Calculated properties

Rh11Ce4Ba2 (space group P-3m1) by DFT (PBE) -> magnetic moment 0.00 μB/formula unit
La3O4Te (space group P4/mmm) by DFT (r2SCAN) -> magnetic moment 0.00 μB/formula unit
tetragonal pentamolybdenum trisilicide (space group I4/mcm) by r²SCANh -> magnetic moment 0.00 μB/formula unit
MnCd6O8 (space group Fm-3m) by hybrid DFT (HSE06) -> magnetic moment 0.00 μB/formula unit